crystal, space group, theory, remark, net magnetic moment [μB/formula unit]
La3AgSnS7, P63, DFT-HSE06, -, 0.00
Bi2CdEu2, Cmc21, DFT-PBEsol, -, 13.97
CaCu5-type lanthanum pentanickel, P6/mmm, r²SCAN+rVV10, -, 1.77
AuCoTi4, P4/mmm, LAK, -, 0.41
In2CdN2, P63/mmc, DFT-r2SCAN, -, 0.00
Pb3FeAs8O24, C2/m, r²SCAN+U+rVV10, the magnetic order is undecided, 0.00
NbZr6N8, Fm-3m, DFT-r2SCAN, -, 0.00
Na3FeS3O12, R-3, r²SCAN+U, -, 0.00